Computed values

MgMo2O4 (No. 227) / DFT-r2SCAN / mean screening shift of O 1s: 1.32 eV